Mg2TiO4 (P4122), F on O's site, site 8d at 0.03 0.26 0.75 | r²SCAN with HSE06 band edges (remark: further charges may be stable) | PL band width W(300 K) for hole capture by the 0 state 0.72 eV